DFT results

formula & symmetry & case & functional & result \\
\hline
MgZrCu$_{2}$Sn$_{2}$ & I$\bar{4}$2d & - & PBE & formation energy -0.3 eV per atom \\
SrIn$_{3}$ & P6$_{3}$/mmc & - & r²SCAN & density 6.20 g/cm³; energy above competing phases 57 meV/atom; cohesive energy 2.68 eV/atom; states at Fermi level 0.57 per eV per atom \\
NbSe$_{2}$Cl$_{2}$ & C2/m & - & r2SCAN+D4 & mean electron effective mass 0.74 electron masses \\
Sr$_{2}$ZnTeO$_{6}$ & P2$_{1}$/c & - & r²SCAN & volume 13 Å³ per atom \\
BaZnO2 & P3121 & - & HSE06 with spin-orbit coupling & spin splitting at the conduction edge in HSE06 0.000 meV; band gap with spin-orbit coupling in HSE06 3.98 eV; spin splitting at the valence edge in HSE06 5 meV; Rashba coefficient of the conduction edge in HSE06 0.00 eV Å; excess of the least direct gap over the band gap with spin-orbit coupling in HSE06 0.01 eV; valley splitting of the valence edge in HSE06 0.000 meV \\
TaW$_{7}$ & Im$\bar{3}$m & - & PBEsol & density of states within about 0.4 eV of the Fermi level 0.418 states/eV per atom; shear modulus (Hill average) 154.2 GPa; Young's modulus (Hill average) 397.5 GPa; elastic constant C11 540.2 GPa; elastic constant C12 201.1 GPa; elastic constant C44 144.7 GPa \\
As$_{2}$SSe$_{2}$ & Cm & two-dimensional (2D) nanosheet, 2L & PBE+D3(BJ) & cleavage energy 0.5 J/m² \\
Fe$_{5}$Ge$_{2}$Te$_{2}$ & P$\bar{3}$m1 & - & r²SCAN & density 7.10 g/cm³; energy above competing phases 60 meV/atom; cohesive energy 3.99 eV/atom; states at Fermi level 0.40 per eV per atom \\